Calculations on Ir<sub>3</sub>TaY<sub>2</sub> (No. 194) with DFT-r2SCAN yield a real permittivity ε′ at 633 nm of 6.0 and an Im(ε) at 633 nm of 23.
Calculations on La2TiRh4Si3 (P-4m2) with DFT-r2SCAN yield a real permittivity ε′ at 633 nm of 7.3 and an Im(ε) at 633 nm of 16.
With DFT-r2SCAN, we obtain for Rh<sub>3</sub>ScC (No. 221) a real permittivity ε′ at 633 nm of 20 and an Im(ε) at 633 nm of 27.
With DFT-r2SCAN, we obtain for Pt<sub>4</sub>TiSc<sub>3</sub> (No. 139) a real permittivity ε′ at 633 nm of -9.0 and an Im(ε) at 633 nm of 8.4.